Calculations on Pt3Ti5 (space group P-4m2) with PET-MAD-S 1.6 (machine-learned potential) yield a volume of the conventional unit cell of 124.7 Å³, a number of formula units Z of 1 and a volume per atom of 15.59 Å³.

Calculations on rutile tin dioxide with GGA-PBEsol yield a unit-cell volume (Z = 2) of 73.02 Å³.